Computed values

According to r2SCAN, InAl₂P₃ in Imm2 has a unit-cell volume of 264.5 Å³, a number of formula units Z of 2 and a volume per atom of 22.04 Å³. At the r2SCAN level, Ba₃SrIr₈Cu₂Sb₆ in Fmm2 shows a cell volume (80 atoms) of 1736 Å³ and a volume per atom of 21.69 Å³. According to PET-MAD-S 1.6 (machine-learned potential), HfTiNbGe in P4mm has a volume of the conventional unit cell of 71.08 Å³, a number of formula units Z of 1 and a volume per atom of 17.77 Å³. According to PBEsol, Pb5Sn3 in P4/mmm has a volume of the unit cell (8 atoms) of 229.8 Å³. According to r2SCAN, TaFeGa5 in P4/mmm has a unit cell volume of 106.0 Å³ and a number of atoms in the cell of 7. According to PBE, Ca₆AuMg in C2/m has a cell volume V (Z = 2) of 556.3 Å³. According to HSE06, NaCu₃O₂ in P2 has a conventional cell volume of 175.6 Å³, a number of atoms in the cell of 12 and a volume per atom of 14.63 Å³. According to r2SCAN+rVV10, Li3Ta3W2Fe5Ge5 in C2 has a cell volume V (36 atoms) of 472.0 Å³.